Crystal & Space group & Theory & Computed band gap [eV] \\
\hline
YGaN$_2$ & I4$_1$/amd & MS2 & 1.87 \\